First-principles data

- BaCuP in P-6m2: CAM-B3LYP unit cell volume 71.65 Å³, number of atoms in the cell 3